First-principles data

According to HSE06, Fe on Sn's site in In2SnO5 in Cmcm (remark: further charges may be stable) has a (+1/0) donor level above the valence band of 0.48 eV, a (+1/0) donor level below the conduction band of 2.44 eV, a (0/-1) acceptor level above the valence band of 1.49 eV and a (0/-1) acceptor level below the conduction band of 1.43 eV.